At the r2SCAN with spin–orbit coupling level, holes in UB2O6 (C2/c) (remark: The holes are so heavy that they may hop rather than move in bands, which the calculation assumes) shows a Seebeck coefficient at 900 K and a carrier concentration of 1e+18 cm⁻³ of 819 μV/K, a Seebeck coefficient at 900 K and a carrier concentration of 1e+19 cm⁻³ of 621 μV/K, a Seebeck coefficient at 900 K and a carrier concentration of 1e+20 cm⁻³ of 422 μV/K and a Seebeck coefficient at 900 K and a carrier concentration of 1e+21 cm⁻³ of 225 μV/K.
According to r2SCAN, tetragonal CuAg₄Ga₄ (I4/mmm, No. 139) has a mean atoms-in-molecules (AIM) charge on Cu of 0.10 e, a mean atoms-in-molecules (AIM) charge on Ag of -0.14 e and a mean atoms-in-molecules (AIM) charge on Ga of 0.12 e.